DFT results

Zr5CuBi3 in P63/mcm | r²SCAN | energy released on H2 uptake: 1.17 eV per molecule | gravimetric H2 uptake in the first step: 0.32 %
Pt2AlSbO8 in Imm2, species: H2 | r²SCAN | energy released on H2 uptake: 2.33 eV per molecule | gravimetric H2 uptake in the first step: 0.40 %